Calculated properties

MoSe4Cl (P-1, triclinic) by r2SCAN+rVV10 → electric field gradient V_zz at Mo 2.43 ×10²¹ V/m², EFG asymmetry parameter η at the Mo site 0.78, Mo quadrupolar coupling magnitude 1.29 MHz, Mo NQR frequency ν_NQR (highest line) 0.355 MHz, electric field gradient V_zz at Cl 14.1 ×10²¹ V/m², EFG asymmetry parameter η at the Cl site 0.26
YScO3 (Imma) by r²SCAN → Bader partial charge averaged over Y sites 2.22 e, Bader partial charge averaged over Sc sites 2.08 e, Bader partial charge averaged over O sites -1.43 e
cubic scandium trialuminide (110)/hexagonal YCuO2(11-22) interface, lattice match 2 by r2SCAN+rVV10 → shortest film–substrate distance 1.83 Å, interfacial dipole energy 1.56 eV
face-centered cubic aluminum(100)/orthorhombic InGaN2(100) [wurtzite (11-20)] interface by r2SCAN+rVV10 → shortest film–substrate distance 1.89 Å, interfacial dipole energy 0.72 eV
Y2CoAg intermetallic (P4/mmm, tetragonal), nickel on the cobalt site, 1-in-8 replacement by HSE → DOS near E_F (about ±0.4 eV) 0.539 states/eV per atom, spin polarization P close to the Fermi level 10.14 %, total magnetic moment per cell 8.365 μB, largest on-site spin moment 1.820 μB
Zr2Ni3Si5 (Ibam) by r²SCAN → Bader partial charge averaged over Zr sites 1.61 e, Bader partial charge averaged over Ni sites -1.00 e, Bader partial charge averaged over Si sites -0.04 e
beryllium aluminum boride BeAlB6 (Cmce, orthorhombic) by r²SCAN → E_f 0.14 eV/atom
cubic HoTl(110)/titanium dioxide (110) (P42/mnm) interface by r2SCAN+rVV10 (remark: this method failed a lab check: work of separation) → ideal work of separation (W_sep) 2.28 J/m^2
V2Ni (Fmmm) by HSEsol → mean atomic volume 11.7 Å3/atom
C32H30Si2 (P-1, triclinic) by r2SCAN+rVV10 → Bader partial charge averaged over Si sites 2.96 e, Bader partial charge averaged over C sites -0.22 e, Bader partial charge averaged over H sites 0.03 e
silver indium aluminum oxide Ag2InAlO4 (P-3m1, trigonal), vacant oxygen site, 2d position (1/3, 2/3, 0.09), host decomposition products as chemical reservoirs by r2SCAN with HSE06 band edges (remark: further charges may be stable) → defect formation energy with E_F halfway between the VBM and CBM 2.60 eV
lanthanum hafnium platinum silicide La2HfPt4Si3 (P-4m2, tetragonal) by r²SCAN → calculated band gap in the presence of spin-orbit coupling 0.00 eV
strontium magnesium copper germanide SrMgCuGe2 (I-4m2, tetragonal) by r²SCAN → Re(ε) at 633 nm 2.8, imaginary part of the dielectric function at 633 nm 15
Y4AgTe2Se (P2/m, monoclinic) by r2SCAN+rVV10 → stiffness coefficient c44 48.9 GPa, stiffness coefficient c55 48.8 GPa, stiffness coefficient c66 31.0 GPa, stiffness coefficient c15 -18.7 GPa, stiffness coefficient c25 25.7 GPa, stiffness coefficient c35 -3.4 GPa
Ni2InSn3 (P-4m2) by AM05 → DOS near E_F (about ±0.4 eV) 0.360 states/eV per atom
La2CuAsS5 (Ima2, orthorhombic) by GGA-PBEsol → min. optical phonon freq. at Γ (imag. as negative) 34.12 cm^-1, orientationally averaged electronic relative permittivity ε_r,∞ 11.65, mean long-wavelength refractive index 3.414